Calculated properties

formula & space group & functional & static dielectric constant κ \\
\hline
Br2 Cs3 F1 & P-3m1, no. 164 & DFT (PBEsol) & 8 \\